DFT results

## AgAlS4Si [I-4]
DFT (PBEsol) results
unit cell volume (14 atoms): 288.5 Å³
volume per atom: 20.61 Å³